DFT results

According to DFT (PBEsol), LiRuPb2O6 (R3) (remark: doubtful: two programs disagree under PBEsol; another spin order may be lower) has a net moment of 0.60 μB per formula unit.
According to DFT (PBEsol), CrNbCN (R3m) (remark: another spin order may be lower) has a magnetic moment of 1.90 μB per formula unit.
According to DFT (PBE), Y2HgZn3 (P6/mmm) has a magnetic moment of 0.00 μB/formula unit.
At the DFT (PBEsol) level, Fe₅Ni₆Ge (Immm) shows a net moment of 15.44 μB/formula unit.
According to revPBE, CoNi₂Cu (P2/m) (remark: another spin order may be lower) has a total spin moment of 2.76 μB/formula unit.
According to r2SCAN+rVV10, TlVCl₃ (P6₃/mmc) has a total spin moment of 0.00 μB per formula unit.
According to r2SCAN+rVV10, Cs₂RbAg₃Bi₂ (R3̄m) has a magnetic moment per formula unit of 0.00 μB.
According to r2SCAN+D4, CuPt₂Te₆ (P3̄1m) has a total spin moment per formula unit of 0.00 μB.